Compound & Space group & Theory & Calculated band gap E_g [eV] \\
\hline
FeMoO7V & P-1 & hybrid DFT (HSE06) & 3.7 \\